Computed values

Task: estimate the DFT-PBEsol result for LaZnAl2Si [I4mm].
Answer: product of resistivity and electron mean free path in the ab plane 14.73 10⁻¹⁶ Ω m², ρ_0 × λ (∥ c) 9.557 10⁻¹⁶ Ω m², ν_H 0.286, polycrystalline longitudinal sound velocity 5.365 km s⁻¹, transverse elastic wave velocity in the polycrystal 2.935 km s⁻¹ and Debye temperature from elastic wave velocities 365.5 K